First-principles data

According to hybrid DFT (HSE06), Ba₂O₆RhV (space group Fm3̄m) has a unit cell volume of 489.6 Å³ and a number of formula units Z of 4. At the DFT (r2SCAN) level, GaNbO3 (space group Pca21) shows a unit cell volume of 525.2 Å³ and a number of atoms in the cell of 40. According to r2SCAN+rVV10, Rb3NbBr8 (space group P63mc) has a cell volume V of 821.3 Å³ and a number of atoms in the cell of 24. At the DFT (r2SCAN) level, ScCo7Ga16 (space group C2/m) shows a conventional cell volume (Z = 2) of 748.3 Å³ and a volume per atom of 15.59 Å³. According to SevenNet-0 (machine-learned potential), Co₇Fe₂Ni₃ (space group Cm) has a conventional cell volume (24 atoms) of 264.7 Å³. At the DFT-LDA level, CoCu3 (space group R-3m) shows a cell volume (hexagonal axes) of 127.1 Å³, a number of atoms in the cell of 12 and a volume per atom of 10.59 Å³. At the DFT (PBEsol) level, Pb₅SnTe₆ (space group C2/m) shows a conventional cell volume (24 atoms) of 793.7 Å³. According to revPBE, IrAg2CuAl2 (space group P-4m2) has a volume of the unit cell of 111.6 Å³ and a number of formula units Z of 1. According to MACE-MPA-0 (machine-learned potential), TaTiW₂ (space group P4mm) has a volume of the unit cell of 67.03 Å³ and a number of formula units Z of 1. According to DFT (r2SCAN), Br₆Cs₂MnSr (space group Fm3̄m) has a cell volume of 1455 Å³ and a number of atoms in the cell of 40. At the PET-OMAD-S (machine-learned potential) level, SnSi9 (space group Imm2) shows a volume of the unit cell (20 atoms) of 424.0 Å³ and a volume per atom of 21.20 Å³. According to r2SCAN+rVV10, Cs₂LiS₄V (space group Fddd) has a volume of the unit cell (Z = 8) of 1888 Å³. According to PET-OMat-S (machine-learned potential), Al5P3As2 (space group R3m) has a conventional cell volume (hexagonal axes) of 657.0 Å³ and a number of atoms in the cell of 30. At the PET-OMat-S (machine-learned potential) level, sodium carbide (NaC) (space group P6̄m2) shows a cell volume of 27.19 Å³, a number of formula units Z of 1 and a volume per atom of 13.60 Å³. According to DFT (PBEsol), Ti4SiN2 (space group Cmcm) has a unit-cell volume (Z = 4) of 331.5 Å³ and a volume per atom of 11.84 Å³. At the PET-OMat-S (machine-learned potential) level, GePdS (space group Pca2₁) shows a unit cell volume of 211.2 Å³, a number of atoms in the cell of 12 and a volume per atom of 17.60 Å³. At the DFT (PBE) level, Ag₄CaSb₂ (space group R3̄m) shows a cell volume (hexagonal axes, Z = 3) of 476.8 Å³. At the DFT (PBEsol) level, AlLaTe₂ (space group Pm) shows a volume of the unit cell (Z = 1) of 112.6 Å³. At the DFT (PBEsol) level, Al₂NbRuTi (space group I4mm) shows a volume of the unit cell (Z = 2) of 152.3 Å³. At the SevenNet-l3i5 (machine-learned potential) level, Ag₄CSSr (space group P6̄m2) shows a unit-cell volume (Z = 1) of 147.4 Å³ and a volume per atom of 21.06 Å³. At the DFT (r2SCAN) level, gallium selenide (GaSe) (space group Pnnm) shows a unit cell volume of 210.4 Å³ and a number of atoms in the cell of 8. According to r2SCAN+rVV10, MoS (space group Pm) has a unit-cell volume (80 atoms) of 1380 Å³ and a volume per atom of 17.25 Å³. According to DFT (PBEsol), CuInLa (space group P6̄2m) has a unit cell volume of 203.1 Å³ and a number of atoms in the cell of 9. According to HSE06+D3, krypton (Kr) (space group Fm3̄m) has a conventional cell volume of 218.2 Å³ and a number of atoms in the cell of 4.